Sr₂RhN [P4/mmm] / r²SCAN+rVV10 / imaginary part of the interband dielectric function at 0.5 eV 16 / imaginary part of the interband dielectric function at 0.75 eV 13 / imaginary part of the interband dielectric function at 1 eV 16 / imaginary part of the interband dielectric function at 1.25 eV 7.7 / imaginary part of the interband dielectric function at 1.5 eV 5.5 / imaginary part of the interband dielectric function at 2 eV 7.0
MgZrTi2 [P4mm] / r2SCAN / imaginary part of the interband dielectric function at 3 eV 14 / imaginary part of the interband dielectric function at 5 eV 6.7
Heusler MgNi₂In [Fm3̄m] / r2SCAN / imaginary part of the interband dielectric function at 0.5 eV 6.6 / imaginary part of the interband dielectric function at 0.75 eV 6.3 / imaginary part of the interband dielectric function at 1 eV 9.4 / imaginary part of the interband dielectric function at 1.25 eV 11 / imaginary part of the interband dielectric function at 1.5 eV 11 / imaginary part of the interband dielectric function at 2 eV 8.5
TaMnPt₂ [P4/mmm] / r2SCAN / imaginary part of the interband dielectric function at 0.5 eV 16 / imaginary part of the interband dielectric function at 0.75 eV 17 / imaginary part of the interband dielectric function at 1 eV 19 / imaginary part of the interband dielectric function at 1.25 eV 24 / imaginary part of the interband dielectric function at 1.5 eV 35 / imaginary part of the interband dielectric function at 2 eV 31
Sm3Ru [Pnma] / r2SCAN / imaginary part of the interband dielectric function at 3 eV 16 / imaginary part of the interband dielectric function at 5 eV 4.8
Sr2Pt6AlB [R-3m] / r2SCAN / imaginary part of the interband dielectric function at 3 eV 13 / imaginary part of the interband dielectric function at 5 eV 5.5
LaAg₂GaSn [P4/nmm] / r2SCAN / imaginary part of the interband dielectric function at 3 eV 11 / imaginary part of the interband dielectric function at 5 eV 6.9
Ba₂AgZn₂Al [Ibam] / r2SCAN / imaginary part of the interband dielectric function at 0.5 eV 57 / imaginary part of the interband dielectric function at 0.75 eV 43 / imaginary part of the interband dielectric function at 1 eV 31 / imaginary part of the interband dielectric function at 1.25 eV 27 / imaginary part of the interband dielectric function at 1.5 eV 22 / imaginary part of the interband dielectric function at 2 eV 16
Ba₂PtGa [P2₁/m] / r2SCAN / imaginary part of the interband dielectric function at 3 eV 6.1 / imaginary part of the interband dielectric function at 5 eV 4.9
ZrCuP [I4/mmm] / r2SCAN / imaginary part of the interband dielectric function at 0.5 eV 33 / imaginary part of the interband dielectric function at 0.75 eV 19 / imaginary part of the interband dielectric function at 1 eV 19 / imaginary part of the interband dielectric function at 1.25 eV 19 / imaginary part of the interband dielectric function at 1.5 eV 16 / imaginary part of the interband dielectric function at 2 eV 17
Ti₃GaB₄ [Pmmm] / r2SCAN / imaginary part of the interband dielectric function at 0.5 eV 51 / imaginary part of the interband dielectric function at 0.75 eV 47 / imaginary part of the interband dielectric function at 1 eV 35 / imaginary part of the interband dielectric function at 1.25 eV 25 / imaginary part of the interband dielectric function at 1.5 eV 23 / imaginary part of the interband dielectric function at 2 eV 21
L12 Pd₃Au / r2SCAN / imaginary part of the interband dielectric function at 0.5 eV 59 / imaginary part of the interband dielectric function at 0.75 eV 41 / imaginary part of the interband dielectric function at 1 eV 33 / imaginary part of the interband dielectric function at 1.25 eV 29 / imaginary part of the interband dielectric function at 1.5 eV 24 / imaginary part of the interband dielectric function at 2 eV 17
Sc₅Ru₄Sn [P4/mmm] / r2SCAN / imaginary part of the interband dielectric function at 3 eV 17 / imaginary part of the interband dielectric function at 5 eV 12
Sr₃Cu₄Si₄ [Immm] / r2SCAN / imaginary part of the interband dielectric function at 3 eV 7.7 / imaginary part of the interband dielectric function at 5 eV 7.1
Pd₆AgZn [C2/m] / r2SCAN / imaginary part of the interband dielectric function at 3 eV 11 / imaginary part of the interband dielectric function at 5 eV 5.4
Mo₂IrB₂ [Pnnm] / r2SCAN / imaginary part of the interband dielectric function at 0.5 eV 139 / imaginary part of the interband dielectric function at 0.75 eV 78 / imaginary part of the interband dielectric function at 1 eV 60 / imaginary part of the interband dielectric function at 1.25 eV 50 / imaginary part of the interband dielectric function at 1.5 eV 43 / imaginary part of the interband dielectric function at 2 eV 30
LaNi3 [R-3m] / r2SCAN / imaginary part of the interband dielectric function at 0.5 eV 32 / imaginary part of the interband dielectric function at 0.75 eV 35 / imaginary part of the interband dielectric function at 1 eV 29 / imaginary part of the interband dielectric function at 1.25 eV 21 / imaginary part of the interband dielectric function at 1.5 eV 21 / imaginary part of the interband dielectric function at 2 eV 17
CaIr6In6 [Immm] / r2SCAN / imaginary part of the interband dielectric function at 3 eV 8.6 / imaginary part of the interband dielectric function at 5 eV 8.3
Sr₂Mg₄GaSn₃ [P4̄m2] / r2SCAN / imaginary part of the interband dielectric function at 3 eV 22 / imaginary part of the interband dielectric function at 5 eV 4.6
Ti₂TaPd [P4/mmm] / r2SCAN / imaginary part of the interband dielectric function at 3 eV 14 / imaginary part of the interband dielectric function at 5 eV 10
CuTi₄N₂S [P6̄m2] / r2SCAN / imaginary part of the interband dielectric function at 0.5 eV 52 / imaginary part of the interband dielectric function at 0.75 eV 66 / imaginary part of the interband dielectric function at 1 eV 53 / imaginary part of the interband dielectric function at 1.25 eV 34 / imaginary part of the interband dielectric function at 1.5 eV 21 / imaginary part of the interband dielectric function at 2 eV 18
BiSb₂Te₃ [P3̄m1] / r²SCAN+rVV10 / imaginary part of the interband dielectric function at 3 eV 15 / imaginary part of the interband dielectric function at 5 eV 2.8
ReB2-type WB₂ [P6₃/mmc] / r2SCAN / imaginary part of the interband dielectric function at 3 eV 13 / imaginary part of the interband dielectric function at 5 eV 8.7
Sr₃Rh₂Au₂Ge₄ [Immm] / r2SCAN / imaginary part of the interband dielectric function at 0.5 eV 32 / imaginary part of the interband dielectric function at 0.75 eV 23 / imaginary part of the interband dielectric function at 1 eV 29 / imaginary part of the interband dielectric function at 1.25 eV 32 / imaginary part of the interband dielectric function at 1.5 eV 22 / imaginary part of the interband dielectric function at 2 eV 14
LaRhCuAl₅ [Imm2] / r2SCAN / imaginary part of the interband dielectric function at 3 eV 13 / imaginary part of the interband dielectric function at 5 eV 8.4
Sc₂Pt₄GaAl [P4/mmm] / r2SCAN / imaginary part of the interband dielectric function at 0.5 eV 58 / imaginary part of the interband dielectric function at 0.75 eV 52 / imaginary part of the interband dielectric function at 1 eV 51 / imaginary part of the interband dielectric function at 1.25 eV 23 / imaginary part of the interband dielectric function at 1.5 eV 11 / imaginary part of the interband dielectric function at 2 eV 4.8
Ta3Mo [Pmma] / r2SCAN / imaginary part of the interband dielectric function at 0.5 eV 83 / imaginary part of the interband dielectric function at 0.75 eV 54 / imaginary part of the interband dielectric function at 1 eV 42 / imaginary part of the interband dielectric function at 1.25 eV 23 / imaginary part of the interband dielectric function at 1.5 eV 18 / imaginary part of the interband dielectric function at 2 eV 16
Nb₃Sb₂S₆ [P6₃/mcm] / r2SCAN / imaginary part of the interband dielectric function at 0.5 eV 2.0 / imaginary part of the interband dielectric function at 0.75 eV 5.8 / imaginary part of the interband dielectric function at 1 eV 6.3 / imaginary part of the interband dielectric function at 1.25 eV 9.2 / imaginary part of the interband dielectric function at 1.5 eV 9.5 / imaginary part of the interband dielectric function at 2 eV 12
MnPt₅Si [P4/mmm] / r2SCAN / imaginary part of the interband dielectric function at 0.5 eV 46 / imaginary part of the interband dielectric function at 0.75 eV 29 / imaginary part of the interband dielectric function at 1 eV 24 / imaginary part of the interband dielectric function at 1.25 eV 23 / imaginary part of the interband dielectric function at 1.5 eV 24 / imaginary part of the interband dielectric function at 2 eV 29
LaRuZn₃ [P2₁/m] / r2SCAN / imaginary part of the interband dielectric function at 0.5 eV 50 / imaginary part of the interband dielectric function at 0.75 eV 32 / imaginary part of the interband dielectric function at 1 eV 29 / imaginary part of the interband dielectric function at 1.25 eV 28 / imaginary part of the interband dielectric function at 1.5 eV 28 / imaginary part of the interband dielectric function at 2 eV 21
Sr₂PdPtBi₄ [Amm2] / r²SCAN+rVV10 / imaginary part of the interband dielectric function at 0.5 eV 62 / imaginary part of the interband dielectric function at 0.75 eV 42 / imaginary part of the interband dielectric function at 1 eV 25 / imaginary part of the interband dielectric function at 1.25 eV 21 / imaginary part of the interband dielectric function at 1.5 eV 15 / imaginary part of the interband dielectric function at 2 eV 12
Ta₂Nb₃ [Fmmm] / r2SCAN / imaginary part of the interband dielectric function at 3 eV 19 / imaginary part of the interband dielectric function at 5 eV 20